First-principles data

PBEsol predicts that ScHfTi2P2 (I4mm, tetragonal) has a unit cell volume (Z = 2) of 189.6 Å³ and a volume per atom of 15.80 Å³. MACE-MPA-0 (machine-learned potential) predicts that MoTi3Ge4 (R3) has a unit cell volume (hexagonal axes) of 383.5 Å³, a number of atoms in the cell of 24 and a volume per atom of 15.98 Å³. r2SCAN predicts that Ba3Ni3As4 (C2/c, monoclinic) has a unit cell volume (Z = 8) of 1971 Å³ and a volume per atom of 24.64 Å³. r2SCAN gives TaV8Mo (C2/m, monoclinic) a unit cell volume (Z = 2) of 279.7 Å³ and a volume per atom of 13.98 Å³. r2SCAN predicts that Ti5NbCo6 (Immm) has a unit cell volume (24 atoms) of 325.2 Å³ and a volume per atom of 13.55 Å³. r2SCAN gives RbPd2O3 (R-3m, rhombohedral) a unit cell volume (hexagonal axes, 36 atoms) of 632.5 Å³. PBEsol predicts that cubic perovskite BiAlO3 (Pm-3m) has a unit cell volume (Z = 1) of 52.90 Å³ and a volume per atom of 10.58 Å³. PET-OMat-S (machine-learned potential) gives AuTe2Cl (Cmcm) a unit cell volume of 453.6 Å³, a number of formula units Z of 4 and a volume per atom of 28.35 Å³. r²SCAN+U predicts that CrTiTaO6 (P42nm, tetragonal) has a unit cell volume (18 atoms) of 193.1 Å³. r2SCAN predicts that Ba4AsS3 (Pm-3m, cubic) has a unit cell volume (8 atoms) of 272.8 Å³. BEEF-vdW predicts that Rh4S3OCl4 (P3m1) (remark: doubtful: it relaxed to a cell whose proportions differ from the given one's by over 8%) has a unit cell volume of 241.8 Å³ and a number of atoms in the cell of 12. AM05 predicts that CoMo (Pm-3m, cubic) has a unit cell volume of 25.92 Å³ and a number of formula units Z of 1.